As2STe3Y6 in #12 was studied in r2SCAN+rVV10, where its elastic constant C11 equals 172 GPa, its elastic constant C12 equals 23.5 GPa, its elastic constant C13 equals 33.3 GPa, its elastic constant C22 equals 138 GPa, its elastic constant C23 equals 67.8 GPa and its elastic constant C33 equals 129 GPa.